First-principles data

At the r²SCAN+rVV10 level, tetragonal SrAu2Bi2 (I4/mmm, no. 139) shows a unscreened plasma energy of free electrons of 5.58 eV, a least unscreened plasma energy over polarisations of 1.88 eV, a lowest plasmon of 11.46 eV, a sunlight absorbed by an opaque piece of 40 %, a daylight through a 10 nm film of 26 % and a width of hyperbolic range of 0.81 eV.